formula & space group & system & method & remark & result \\
\hline
tetragonal CoAuCuIn & P42/mmc, #131 & - & PBEsol+DMFT & not the ground state & electronic heat capacity coefficient 9.372 mJ/(mol K²) \\
monoclinic Ti2V4In3C3 & C2/c, #15 & - & r2SCAN meta-GGA & - & energy above the convex hull 1 meV/atom; atomization energy per atom 5.40 eV per atom; DOS at the Fermi level 0.59 per eV per atom; Sommerfeld parameter γ from the bare DOS at EF 16.7 mJ/(mol K²); calculated density 6.80 g/cm3 \\
rhombohedral Ti2W3 & R-3m, #166 & +1% isotropic strain within the (0001) plane & PBEsol+DMFT & - & electronic heat capacity coefficient 16.285 mJ/(mol K²) \\
orthorhombic Ca4AgInN2 & Amm2, #38 & - & r2SCAN meta-GGA & - & energy above the convex hull 31 meV/atom; atomization energy per atom 3.65 eV per atom; DOS at the Fermi level 0.24 per eV per atom; Sommerfeld parameter γ from the bare DOS at EF 4.56 mJ/(mol K²); calculated density 4.00 g/cm3 \\
Sr3Pt2Al9 & Immm & - & r2SCAN meta-GGA & - & energy above the convex hull 122 meV/atom; atomization energy per atom 4.04 eV per atom; DOS at the Fermi level 0.39 per eV per atom; Sommerfeld parameter γ from the bare DOS at EF 13.0 mJ/(mol K²); calculated density 5.03 g/cm3; formation energy E_f calculated with spin–orbit coupling (SOC) -0.525 eV per atom \\
marcasite-type RuN2 & - & +4.5% uniaxial strain parallel to [001] & PBEsol+DMFT & - & electronic heat capacity coefficient 4.938 mJ/(mol K²) \\
C2H14CuF8N2O4V2 & P-1 & - & r²SCAN+U+rVV10 & - & constant-volume heat capacity at 50 K 76 J/(mol K); constant-volume heat capacity at 100 K 188 J/(mol K); constant-volume heat capacity at 200 K 333 J/(mol K); constant-volume heat capacity at 298 K 419 J/(mol K); constant-volume heat capacity at 600 K 568 J/(mol K); constant-volume heat capacity at 1000 K 667 J/(mol K) \\
Pt-alloyed Pd5Ga3 (Pt site fraction 6/20 on the Pd sublattice) & - & - & r2SCAN meta-GGA & - & (V_compound − V_elements)/V_elements -11.6 %; formation enthalpy -0.649 eV/atom; energy above competing phases 0.0038 eV/atom \\
orthorhombic CaRhAl & Pbcm, #57 & - & r2SCAN meta-GGA & - & energy above the convex hull 55 meV/atom; atomization energy per atom 4.43 eV per atom; DOS at the Fermi level 0.52 per eV per atom; Sommerfeld parameter γ from the bare DOS at EF 3.69 mJ/(mol K²); calculated density 4.66 g/cm3 \\
BeTaBO5 & P21/c & - & harmonic phonons in HSE06 (as a correction to r²SCAN's) & - & first phononic band gap edge ratio ω_top/ω_bottom from HSE06 (1 when there is no gap) 1.03; harmonic ZPVE at the HSE06 level 106.8 meV/atom; vibrational entropy at 298 K (HSE06) 90.4 J/(mol K); heat capacity at 298 K in the harmonic approximation (HSE06) 112.8 J/(mol K) \\
rhombohedral La2Ag5Zn12 & R-3m, #166 & - & r2SCAN meta-GGA & - & energy above the convex hull 25 meV/atom; atomization energy per atom 2.33 eV per atom; DOS at the Fermi level 0.36 per eV per atom; Sommerfeld parameter γ from the bare DOS at EF 16.1 mJ/(mol K²); calculated density 8.02 g/cm3 \\
orthorhombic Mg6Sn2Si & Immm, #71 & - & r2SCAN meta-GGA & - & entropy of lattice vibrations at 50 K 22.5 J/(mol K); entropy of lattice vibrations at 100 K 82.8 J/(mol K); entropy of lattice vibrations at 200 K 196.2 J/(mol K); entropy of lattice vibrations at 298 K 276.3 J/(mol K); entropy of lattice vibrations at 600 K 427.5 J/(mol K); entropy of lattice vibrations at 1000 K 540.9 J/(mol K) \\